Task: estimate the r2SCAN result for Bi1 Gd6 O12 in #148 (remark: metallic, and in good metals electrons carry most of the heat).
Answer: Pugh's ductility index (B/G) 2.73, longitudinal sound velocity 5.20 km s⁻¹, transverse sound velocity 2.58 km s⁻¹, Debye sound velocity vD 2.90 km s⁻¹, characteristic Debye temperature Θ 354 K and minimum phonon thermal conductivity 0.97 W/mK

Q: What does r2SCAN give for Ir2 Mg6 Pd1 in #164 (remark: metallic, and in good metals electrons carry most of the heat)?
A: The Pugh's ductility index (B/G) is 2.05, the longitudinal sound velocity is 4.64 km s⁻¹, the transverse sound velocity is 2.53 km s⁻¹, the Debye sound velocity vD is 2.82 km s⁻¹, the characteristic Debye temperature Θ is 329 K and the minimum phonon thermal conductivity is 0.83 W/mK.

Q: What does r2SCAN+U give for MgV4O10·4H2O in #2?
A: The Pugh's ductility index (B/G) is 2.01, the longitudinal sound velocity is 5.28 km s⁻¹, the transverse sound velocity is 2.89 km s⁻¹, the Debye sound velocity vD is 3.22 km s⁻¹, the characteristic Debye temperature Θ is 433 K and the minimum phonon thermal conductivity is 1.3 W/mK.

Task: estimate the r2SCAN+U result for F1 Mn6 O11 in #5 (remark: metallic, and in good metals electrons carry most of the heat).
Answer: Pugh's ductility index (B/G) 2.00, longitudinal sound velocity 8.44 km s⁻¹, transverse sound velocity 4.62 km s⁻¹, Debye sound velocity vD 5.16 km s⁻¹, characteristic Debye temperature Θ 724 K and minimum phonon thermal conductivity 2.2 W/mK

Q: What does r2SCAN+U give for Mg2 Ni1 O8 Ta2 in #15?
A: The Pugh's ductility index (B/G) is 2.15, the longitudinal sound velocity is 6.11 km s⁻¹, the transverse sound velocity is 3.27 km s⁻¹, the Debye sound velocity vD is 3.65 km s⁻¹, the characteristic Debye temperature Θ is 489 K and the minimum phonon thermal conductivity is 1.4 W/mK.

Task: estimate the r2SCAN+rVV10 result for Si1 Te5 Y5 in #12 (remark: metallic, and in good metals electrons carry most of the heat).
Answer: Pugh's ductility index (B/G) 1.54, longitudinal sound velocity 4.30 km s⁻¹, transverse sound velocity 2.54 km s⁻¹, Debye sound velocity vD 2.81 km s⁻¹, characteristic Debye temperature Θ 268 K and minimum phonon thermal conductivity 0.53 W/mK

Task: estimate the r2SCAN result for Ag2 Cu1 F6 Rh1 in #14.
Answer: Pugh's ductility index (B/G) 7.67, longitudinal sound velocity 4.08 km s⁻¹, transverse sound velocity 1.36 km s⁻¹, Debye sound velocity vD 1.55 km s⁻¹, characteristic Debye temperature Θ 197 K and minimum phonon thermal conductivity 0.69 W/mK

Q: What does r2SCAN give for Al7 Au1 Ba2 in #99 (remark: metallic, and in good metals electrons carry most of the heat)?
A: The Pugh's ductility index (B/G) is 1.67, the longitudinal sound velocity is 4.80 km s⁻¹, the transverse sound velocity is 2.77 km s⁻¹, the Debye sound velocity vD is 3.07 km s⁻¹, the characteristic Debye temperature Θ is 321 K and the minimum phonon thermal conductivity is 0.71 W/mK.

Q: What does r2SCAN give for SrNiAl9 in P63/mmc (remark: metallic, and in good metals electrons carry most of the heat)?
A: The Pugh's ductility index (B/G) is 1.71, the longitudinal sound velocity is 6.51 km s⁻¹, the transverse sound velocity is 3.73 km s⁻¹, the Debye sound velocity vD is 4.15 km s⁻¹, the characteristic Debye temperature Θ is 471 K and the minimum phonon thermal conductivity is 1.1 W/mK.

Task: estimate the r2SCAN result for Nb1 Ni4 Rh1 in #216 (remark: metallic, and in good metals electrons carry most of the heat).
Answer: Pugh's ductility index (B/G) 1.95, longitudinal sound velocity 6.43 km s⁻¹, transverse sound velocity 3.55 km s⁻¹, Debye sound velocity vD 3.96 km s⁻¹, characteristic Debye temperature Θ 514 K and minimum phonon thermal conductivity 1.4 W/mK

Q: What does r2SCAN+rVV10 give for Al1 P1 S4 in #14?
A: The Pugh's ductility index (B/G) is 1.86, the longitudinal sound velocity is 3.59 km s⁻¹, the transverse sound velocity is 2.01 km s⁻¹, the Debye sound velocity vD is 2.23 km s⁻¹, the characteristic Debye temperature Θ is 234 K and the minimum phonon thermal conductivity is 0.52 W/mK.

Task: estimate the r2SCAN result for Ag2 Sn4 Sr3 in #12 (remark: metallic, and in good metals electrons carry most of the heat).
Answer: Pugh's ductility index (B/G) 1.89, longitudinal sound velocity 3.53 km s⁻¹, transverse sound velocity 1.97 km s⁻¹, Debye sound velocity vD 2.19 km s⁻¹, characteristic Debye temperature Θ 212 K and minimum phonon thermal conductivity 0.44 W/mK

Q: What does r2SCAN give for Ba4 Ca1 O12 Sb3 in #229 (remark: metallic, and in good metals electrons carry most of the heat)?
A: The Pugh's ductility index (B/G) is 1.60, the longitudinal sound velocity is 6.12 km s⁻¹, the transverse sound velocity is 3.57 km s⁻¹, the Debye sound velocity vD is 3.96 km s⁻¹, the characteristic Debye temperature Θ is 481 K and the minimum phonon thermal conductivity is 1.2 W/mK.

Q: What does r2SCAN give for P1 Rh1 Te1 in #198?
A: The Pugh's ductility index (B/G) is 1.50, the longitudinal sound velocity is 5.86 km s⁻¹, the transverse sound velocity is 3.48 km s⁻¹, the Debye sound velocity vD is 3.85 km s⁻¹, the characteristic Debye temperature Θ is 433 K and the minimum phonon thermal conductivity is 1.0 W/mK.

Task: estimate the r2SCAN result for Bi1 Rh4 Sn3 in #6 (remark: metallic, and in good metals electrons carry most of the heat).
Answer: Pugh's ductility index (B/G) 2.65, longitudinal sound velocity 4.25 km s⁻¹, transverse sound velocity 2.13 km s⁻¹, Debye sound velocity vD 2.39 km s⁻¹, characteristic Debye temperature Θ 266 K and minimum phonon thermal conductivity 0.66 W/mK

Q: What does r2SCAN+rVV10 give for C20H22F4O6S2 in #5?
A: The Pugh's ductility index (B/G) is 2.90, the longitudinal sound velocity is 3.56 km s⁻¹, the transverse sound velocity is 1.73 km s⁻¹, the Debye sound velocity vD is 1.95 km s⁻¹, the characteristic Debye temperature Θ is 273 K and the minimum phonon thermal conductivity is 0.87 W/mK.

Q: What does r2SCAN+rVV10 give for SrAgBi2 in I4/mmm (remark: metallic, and in good metals electrons carry most of the heat)?
A: The Pugh's ductility index (B/G) is 2.41, the longitudinal sound velocity is 2.68 km s⁻¹, the transverse sound velocity is 1.39 km s⁻¹, the Debye sound velocity vD is 1.55 km s⁻¹, the characteristic Debye temperature Θ is 151 K and the minimum phonon thermal conductivity is 0.32 W/mK.

Task: estimate the r2SCAN result for Ga1 Ge1 O3 in #162.
Answer: Pugh's ductility index (B/G) 2.15, longitudinal sound velocity 6.60 km s⁻¹, transverse sound velocity 3.53 km s⁻¹, Debye sound velocity vD 3.95 km s⁻¹, characteristic Debye temperature Θ 507 K and minimum phonon thermal conductivity 1.4 W/mK

Task: estimate the r2SCAN result for As2 Cs1 Rh2 in #139 (remark: metallic, and in good metals electrons carry most of the heat).
Answer: Pugh's ductility index (B/G) 1.50, longitudinal sound velocity 3.82 km s⁻¹, transverse sound velocity 2.26 km s⁻¹, Debye sound velocity vD 2.51 km s⁻¹, characteristic Debye temperature Θ 259 K and minimum phonon thermal conductivity 0.56 W/mK

Q: What does r2SCAN give for Ca2 Cu2 Ga1 La1 O7 in #1?
A: The Pugh's ductility index (B/G) is 2.12, the longitudinal sound velocity is 6.15 km s⁻¹, the transverse sound velocity is 3.31 km s⁻¹, the Debye sound velocity vD is 3.70 km s⁻¹, the characteristic Debye temperature Θ is 472 K and the minimum phonon thermal conductivity is 1.3 W/mK.

Q: What does r2SCAN+rVV10 give for Ag1 Sb1 Sn2 Te4 in #10 (remark: metallic, and in good metals electrons carry most of the heat)?
A: The Pugh's ductility index (B/G) is 2.40, the longitudinal sound velocity is 3.43 km s⁻¹, the transverse sound velocity is 1.78 km s⁻¹, the Debye sound velocity vD is 1.99 km s⁻¹, the characteristic Debye temperature Θ is 192 K and the minimum phonon thermal conductivity is 0.41 W/mK.

Q: What does r2SCAN+rVV10 give for C18H18N4NiO6 in #2?
A: The Pugh's ductility index (B/G) is 2.67, the longitudinal sound velocity is 4.51 km s⁻¹, the transverse sound velocity is 2.25 km s⁻¹, the Debye sound velocity vD is 2.53 km s⁻¹, the characteristic Debye temperature Θ is 359 K and the minimum phonon thermal conductivity is 1.1 W/mK.

Q: What does r2SCAN+U give for Cl5 O2 U2 in #65?
A: The Pugh's ductility index (B/G) is 2.50, the longitudinal sound velocity is 3.97 km s⁻¹, the transverse sound velocity is 2.02 km s⁻¹, the Debye sound velocity vD is 2.27 km s⁻¹, the characteristic Debye temperature Θ is 225 K and the minimum phonon thermal conductivity is 0.50 W/mK.

Q: What does r2SCAN give for Hf1 O4 Sn1 in #65?
A: The Pugh's ductility index (B/G) is 2.09, the longitudinal sound velocity is 6.62 km s⁻¹, the transverse sound velocity is 3.58 km s⁻¹, the Debye sound velocity vD is 3.99 km s⁻¹, the characteristic Debye temperature Θ is 514 K and the minimum phonon thermal conductivity is 1.4 W/mK.

Q: What does r2SCAN give for Ag2 Hf3 Zr1 in #99 (remark: metallic, and in good metals electrons carry most of the heat)?
A: The Pugh's ductility index (B/G) is 2.19, the longitudinal sound velocity is 4.08 km s⁻¹, the transverse sound velocity is 2.17 km s⁻¹, the Debye sound velocity vD is 2.43 km s⁻¹, the characteristic Debye temperature Θ is 263 K and the minimum phonon thermal conductivity is 0.62 W/mK.

Q: What does r2SCAN give for Ba6 O12 Ru2 Zn1 in #12?
A: The Pugh's ductility index (B/G) is 2.16, the longitudinal sound velocity is 5.00 km s⁻¹, the transverse sound velocity is 2.68 km s⁻¹, the Debye sound velocity vD is 2.99 km s⁻¹, the characteristic Debye temperature Θ is 356 K and the minimum phonon thermal conductivity is 0.92 W/mK.

Task: estimate the r2SCAN+rVV10 result for VO(PO4) in P4/n.
Answer: Pugh's ductility index (B/G) 1.08, longitudinal sound velocity 5.98 km s⁻¹, transverse sound velocity 3.85 km s⁻¹, Debye sound velocity vD 4.22 km s⁻¹, characteristic Debye temperature Θ 566 K and minimum phonon thermal conductivity 1.5 W/mK

Task: estimate the r2SCAN+rVV10 result for Ba1 F1 Se1 in #12.
Answer: Pugh's ductility index (B/G) 2.02, longitudinal sound velocity 3.81 km s⁻¹, transverse sound velocity 2.08 km s⁻¹, Debye sound velocity vD 2.32 km s⁻¹, characteristic Debye temperature Θ 239 K and minimum phonon thermal conductivity 0.53 W/mK

Q: What does r2SCAN give for Ag3 Mn1 Zn4 in #123 (remark: metallic, and in good metals electrons carry most of the heat)?
A: The Pugh's ductility index (B/G) is 3.26, the longitudinal sound velocity is 4.09 km s⁻¹, the transverse sound velocity is 1.91 km s⁻¹, the Debye sound velocity vD is 2.15 km s⁻¹, the characteristic Debye temperature Θ is 258 K and the minimum phonon thermal conductivity is 0.72 W/mK.

Task: estimate the r2SCAN result for Ga1 Pt2 in #51 (remark: metallic, and in good metals electrons carry most of the heat).
Answer: Pugh's ductility index (B/G) 2.85, longitudinal sound velocity 4.26 km s⁻¹, transverse sound velocity 2.08 km s⁻¹, Debye sound velocity vD 2.34 km s⁻¹, characteristic Debye temperature Θ 283 K and minimum phonon thermal conductivity 0.77 W/mK

Task: estimate the r2SCAN+rVV10 result for Ag1 In2 Sb1 Te2 in #36.
Answer: Pugh's ductility index (B/G) 2.89, longitudinal sound velocity 3.17 km s⁻¹, transverse sound velocity 1.54 km s⁻¹, Debye sound velocity vD 1.73 km s⁻¹, characteristic Debye temperature Θ 159 K and minimum phonon thermal conductivity 0.33 W/mK

Q: What does r2SCAN+rVV10 give for Ba2 Ho1 In1 Se5 in #36?
A: The Pugh's ductility index (B/G) is 1.75, the longitudinal sound velocity is 3.49 km s⁻¹, the transverse sound velocity is 1.99 km s⁻¹, the Debye sound velocity vD is 2.21 km s⁻¹, the characteristic Debye temperature Θ is 213 K and the minimum phonon thermal conductivity is 0.43 W/mK.